{"compound": "CaGeLi₂O₄", "space_group": "No. 121", "system": "temperature: 300, grain: 20", "method": "Boltzmann equation in PBEsol", "mean lattice thermal conductivity at 300 K by the Boltzmann equation in PBEsol [W/(m K)]": 6.71, "lattice thermal conductivity in its worst direction at 300 K by the Boltzmann equation in PBEsol [W/(m K)]": 4.82, "ratio of the best direction's lattice thermal conductivity to the worst's at 300 K by the Boltzmann equation in PBEsol": 1.59, "mean width of the phonons, as a share of their frequency, at 300 K by the Boltzmann equation in PBEsol [%]": 2.15, "share of the lattice thermal conductivity that is tunnelling between modes at 300 K by the Boltzmann equation in PBEsol [%]": 5.44, "mean lattice thermal conductivity in grains of 20 nm at 300 K by the Boltzmann equation in PBEsol [W/(m K)]": 3.67}